formula & symmetry & case & functional & calculated band gap [eV] & lab value \\
\hline
HfTiZn2 & Fm-3m, No. 225 & - & r2SCAN & 0.00 & - \\
Na5H4F(100) surface & C2/m, No. 12 & slab thickness = 9.7 Å & HSE06 & 2.70 & - \\
chalcopyrite zinc tin diphosphide & I-42d, No. 122 & - & LAK & 1.74 & band gap = 1.45 eV (298 K) \\
Ba2PdTaO6 & Fm-3m, No. 225 & - & r2SCAN & 0.00 & - \\